First-principles data

## tetragonal VPbF5 (I4/m, tetragonal)
r2SCAN+U results
electron effective mass: 10.00 electron masses

## monoclinic NH4WCl6 (C2/c, monoclinic)
r2SCAN+U+rVV10 results
mean Bader charge (N): -1.13 e
mean Bader charge (H): 0.49 e
mean Bader charge (W): 2.38 e
mean Bader charge (Cl): -0.54 e

## triclinic GeI4O12 (P-1, triclinic)
r2SCAN+rVV10 results
hole density of states mass: 2.1 m_e
effective density of valence states at 300 K: 7.6e+19 per cm³
distance to the next valence band: 0.33 eV

## monoclinic MnHF5 (C2/c, monoclinic)
HSE06 results
calculated least direct gap: 3.19 eV